1. BiY<sub>2</sub>TeO<sub>8</sub> in Cmmm, No. 65: r²SCAN ΔH<sub>f</sub> -2.25 eV atom⁻¹
2. WSrBa<sub>2</sub>O<sub>6</sub> in C2/m, No. 12: r2SCAN+D3(BJ) ΔH<sub>f</sub> -3.04 eV atom⁻¹
3. ScLi<sub>2</sub>RbAs<sub>2</sub> in P-3m1, No. 164: HSE06 ΔH<sub>f</sub> -0.95 eV atom⁻¹
4. TiNi<sub>6</sub>O<sub>8</sub> in Fm-3m, No. 225: r2SCAN+U+rVV10 ΔH<sub>f</sub> -1.59 eV atom⁻¹
5. ZrPd2Cu in Pmmn: r²SCAN ΔH<sub>f</sub> -0.61 eV atom⁻¹
6. NaTiVCl6 in C2/c: r2SCAN+U ΔH<sub>f</sub> -1.85 eV atom⁻¹
7. In<sub>5</sub>AgRh<sub>4</sub> in P4/mmm, No. 123: r²SCAN ΔH<sub>f</sub> -0.40 eV atom⁻¹
8. LaAu6Al in P4/mmm: r²SCAN ΔH<sub>f</sub> -0.47 eV atom⁻¹
9. Sn<sub>2</sub>FeLa<sub>8</sub> in C2/m, No. 12: r²SCAN ΔH<sub>f</sub> -0.33 eV atom⁻¹
10. chalcopyrite zinc tin diphosphide in I-42d, No. 122: GGA-PBE ΔH<sub>f</sub> -0.21 eV atom⁻¹; vs measured: formation enthalpy = -86.6 kJ/mol, or -0.224 eV/atom
11. Na2SnGeI3Br3 in P21/m: r2SCAN+rVV10 ΔH<sub>f</sub> -0.96 eV atom⁻¹
12. ZrHf<sub>3</sub>CN<sub>3</sub> in Pm-3m, No. 221: RPA@r2SCAN ΔH<sub>f</sub> -1.65 eV atom⁻¹
13. Zr<sub>3</sub>HfLa<sub>4</sub>Ge<sub>4</sub> in C2/m, No. 12: HSE06 ΔH<sub>f</sub> -0.70 eV atom⁻¹
14. Ta<sub>2</sub>Sn<sub>2</sub>Se<sub>7</sub>Te in Pm, No. 6: r2SCAN+D3(BJ) ΔH<sub>f</sub> -0.56 eV atom⁻¹
15. SnHgPb<sub>2</sub>Se<sub>2</sub>S<sub>2</sub> in Pm, No. 6: PET-MAD-S 1.6 (machine-learned potential) ΔH<sub>f</sub> -0.48 eV atom⁻¹
16. Ta4Nb2MoW5 in I4mm: PET-OMat-S (machine-learned potential) ΔH<sub>f</sub> -0.08 eV atom⁻¹